First-principles data

formula  space group  case  theory  remark  result
TiWSi4  P4/mmm  -  PBEsol  -  density 7.01 g/cm³; energy above competing phases 80 meV/atom; states at Fermi level 0.32 per eV per atom
stannite Zn2CuInS4  I-42m  -  r2SCAN+D3(BJ)-ATM  -  formation energy -0.86 eV per atom
Ba3PdO  C2/c  -  r2SCAN+rVV10  -  mean Bader charge (Ba) 1.10 e; mean Bader charge (Pd) -1.82 e; mean Bader charge (O) -1.49 e
RuVO5  P4/nmm  -  r2SCAN+rVV10  -  volume 12.6 Å³ per atom
CdZnO2  P3m1  -  r2SCAN  -  elastic constant (C11) 148 GPa; elastic constant (C12) 95.4 GPa; elastic constant (C13) 101 GPa; elastic constant (C33) 205 GPa; elastic constant (C44) 18.4 GPa; elastic constant (C14) -1.8 GPa
TlSe-type InGaTe2  I4/mcm  at 2 GPa  LDA  without LO-TO splitting  highest zone-center phonon frequency 225 cm⁻¹
TiMoSn4  I4/mcm  -  r2SCAN  -  states at the Fermi level per eV per atom of its element (Ti 3d) 0.77; states at the Fermi level per eV per atom of its element (Mo 4d) 0.46; states at the Fermi level per eV per atom of its element (Sn 5s) 0.019; states at the Fermi level per eV per atom of its element (Sn 5p) 0.13
Ba2SrCa  Cmmm  -  HSE06  -  calculated band gap 0.00 eV
AuGeF6  P-1  -  r2SCAN+rVV10  -  sizes of spin moments (with spin-orbit coupling, Au) 0.58 μB
Rb4K2BiSb  P-6m2  -  r2SCAN+SOC  -  r2SCAN gap with the coupling 0.19 eV
Ba2Ag3InGa4  P-4m2  -  r2SCAN  -  plasma frequency 4.31 eV; rms Fermi velocity 5.91 ×10⁵ m/s; resistivity times mean free path 16.3 ×10⁻¹⁶ Ω m²; lowest plasma frequency 3.10 eV; highest plasma frequency 4.80 eV; resistivity times mean free path along best axis 12.7 ×10⁻¹⁶ Ω m²
Ag4F3  Amm2  -  r2SCAN  -  states at the Fermi level 0.24 per eV per atom
Hf4GaC2  Cmcm  -  r2SCAN  -  volume 15.7 Å³ per atom
Ca2Bi2Se5  P-3m1  -  r2SCAN+SOC  The undoped crystal's own electrons and holes change the coefficient by 10 μV/K or more up to 10¹⁸ per cm³ at 600 K and up to 10¹⁹ at 900 K, and the second set's often at heavier doping and lower temperature too. Those values, of which some even have their sign reversed, hang on the gap, and on giving electrons and holes the same relaxation time. r2SCAN usually makes a gap too narrow. HSE06 gives these bands a gap of 0.72 eV  undoped Seebeck coefficient with scattering by density of states (300 K) -570 μV/K; undoped Seebeck coefficient with scattering by density of states (600 K) -291 μV/K; undoped Seebeck coefficient with scattering by density of states (900 K) -193 μV/K
SrLaZn2  P4/mmm  -  r2SCAN  -  colour CIELAB (L*) 83; colour CIELAB (a*) -4; colour CIELAB (b*) 2; colour CIELAB (C*) 4
C18H28Cl4N4O10S2Zn  P-1  -  r2SCAN+rVV10  -  volume 10.0 Å³ per atom
Sr2Ir2In  Immm  -  r2SCAN  -  electrons per atom (filled shells, Ir 5d) 8.4; band centre from the Fermi level (filled shells, Ir 5d) -2.09 eV; electrons per atom (filled shells, In 5s) 1.4; band centre from the Fermi level (filled shells, In 5s) -5.85 eV; electrons per atom (filled shells, In 5p) 2.3; band centre from the Fermi level (filled shells, In 5p) -2.56 eV
Ba2Pt3  P-3m1  -  r2SCAN  -  density of states within about 0.4 eV of the Fermi level 0.655 states/eV per atom; highest zone-centre vibration of the computed cell 163.1 cm⁻¹
Nb11W5  Pm-3m  V_Nb migration, path: the easiest  r2SCAN on a learned potential's paths  -  migration barrier 1.52 eV
Cs2Ac2USe6  C2/m  -  HSE06  -  calculated least direct gap 2.58 eV
UH4I5  I4  -  HSE06  -  calculated least direct gap 1.63 eV
Yb2Cr2C3(20-1) surface  C2/m  top layer Yb, then C  r2SCAN  -  work function 2.94 eV
BaB2C2  I4/mcm  -  r2SCAN  -  mean Bader basin volume (Ba) 24.4 Å³; mean Bader basin volume (B) 3.7 Å³; mean Bader basin volume (C) 17.4 Å³
Mo4Pd  Fmmm  -  r2SCAN  -  formation energy 0.04 eV per atom
ScHfZr4  Immm  -  r2SCAN  -  unscreened plasma energy of free electrons 3.16 eV; least unscreened plasma energy over polarisations 2.22 eV; lowest plasmon 7.76 eV; sunlight absorbed by an opaque piece 41 %; daylight through a 10 nm film 18 %; width of hyperbolic range 0.00 eV
manganese distannide  I4/mcm  -  r2SCAN  -  states at the Fermi level per eV per atom of its element (Mn 3d) 0.49; states at the Fermi level per eV per atom of its element (Sn 5s) 0.055; states at the Fermi level per eV per atom of its element (Sn 5p) 0.29
stannite Cu2ZnGeTe4  -  -  r2SCAN+rVV10  -  bulk modulus 57 GPa
Ti3RhAl3Sn2  P-62m  with the lattice vectors of Sc3RhAl3Sn2  PBEsol  -  net magnetic moment 0.10 μB per atom
Pt5TlAs  P4/mmm  -  r2SCAN  -  bulk modulus 201 GPa
Sb8Se3S9(01-1) surface  P-1  top layer 2 S, then Se, from the bulk band edges  HSE06  -  surface electron affinity 4.55 eV
pyrochlore cadmium pyrotantalate  -  -  r2SCAN  -  density 8.27 g/cm³; energy above competing phases -24 meV/atom; cohesive energy 5.95 eV/atom
Cu4Au5In  P4/mmm  -  r2SCAN  -  mean interband ε2 from 800 to 2500 nm 31